Fe2RuCd (space group No. 225) was studied in DFT-PBEsol (remark: another spin order may be lower), where its net magnetic moment equals 6.49 μB per formula unit.
Sr2Zn2I (space group No. 166) was studied in r2SCAN+rVV10, where its net magnetic moment equals 0.00 μB per formula unit.
inverse Heusler Mn2CoSi was studied in DFT-r2SCAN, where its net magnetic moment equals 3.0 μB per formula unit.
SrZnSi2N4 (space group No. 4) was studied in DFT-r2SCAN, where its net magnetic moment equals 0.00 μB per formula unit.
Na2Zn2O3 (space group No. 14) was studied in DFT-r2SCAN, where its net magnetic moment equals 0.00 μB per formula unit.
Within r2SCAN+rVV10, CaPt2Zn2 (space group No. 139) is found to have a net magnetic moment of 0.00 μB per formula unit.
Within DFT-r2SCAN, Ho4OsZn3 (space group No. 229) (remark: 4f moments left out) is found to have a net magnetic moment of 0.00 μB per formula unit.
La2YSi2 (space group P4/mbm) was studied in DFT-r2SCAN, where its net magnetic moment equals 0.97 μB per formula unit.
HgSb2O6 (space group No. 162) was studied in DFT-HSE06, where its net magnetic moment equals 0.00 μB per formula unit.
LuSc3O6 (space group No. 73) was studied in DFT-r2SCAN, where its net magnetic moment equals 0.00 μB per formula unit.
orthorhombic FeS2 was studied in DFT-PBE, where its net magnetic moment equals 0.00 μB per formula unit.
Within DFT-r2SCAN, LaMgSnH (space group P4/nmm) is found to have a net magnetic moment of 0.00 μB per formula unit.